DFT results

At the r2SCAN+rVV10 level, trigonal CoMgSb₂ (P-3m1) shows an E_form of -0.20 eV atom⁻¹.
According to r²SCAN, tetragonal AlCuPt₂ (P4/mmm) has an E_form of -0.75 eV atom⁻¹.
At the r²SCAN level, tetragonal Pd₄RuSc₅ (P4/mmm) shows an E_form of -0.88 eV atom⁻¹.
According to r²SCAN, orthorhombic Mo₅Ta (Cmmm) has an E_form of -0.09 eV atom⁻¹.
At the r2SCAN+rVV10 level, monoclinic V₂ZrS₅ (C2/m) shows an E_form of -1.41 eV atom⁻¹.
At the GGA-PBEsol level, tetragonal RuTa₂ (I4/mmm) shows an E_form of -0.27 eV atom⁻¹.
At the PET-OMAD-S+D3(BJ) (machine-learned potential) level, trigonal PtZrHfS₆ (P3m1) shows an E_form of -1.31 eV atom⁻¹.
At the r²SCAN level, trigonal Zn₂KRbP₂ (P-3m1) shows an E_form of -0.57 eV atom⁻¹.
At the r²SCAN level, Ba5Ga2Ge7 (C2/m) shows an E_form of -0.65 eV atom⁻¹.
At the r²SCAN level, monoclinic In₂Bi₂AgAu₃ (Cm) (remark: doubtful: it includes the strain energy of another functional's geometry) shows an E_form of -0.01 eV atom⁻¹.
According to r²SCAN, AuInSe2 (R-3m) has an E_form of -0.42 eV atom⁻¹.
According to r2SCAN+rVV10, Fr2Cd2S3 (C2/m) has an E_form of -1.06 eV atom⁻¹.